Simulation summary

K3LiBr4 (space group #221)
functional: DFT-r2SCAN
average volume per atom: 33.2 Å3/atom